{"formula": "interface between CaSi and InP (001)", "xc": "r2SCAN with HSE06 band edges", "remark": "this method failed a lab check: a barrier's change between two contacts on one III–V crystal; this method failed a lab check: a barrier's change between two nitrides or other such compounds on Si or Ge", "electron barrier [eV]": 0.12, "hole barrier [eV]": 1.21}